Computed values

Q: What does r2SCAN give for Hf4CuInC2 in P-6m2, no. 187?
A: The Vzz(Cu) is -5.26 ×10²¹ V/m², the asymmetry parameter of the electric field gradient at Cu is 0.00, the absolute value of the nuclear quadrupole coupling constant of copper is 28.0 MHz, the highest Cu NQR frequency is 14.0 MHz, the Vzz(In) is -24.7 ×10²¹ V/m² and the asymmetry parameter of the electric field gradient at In is 0.00.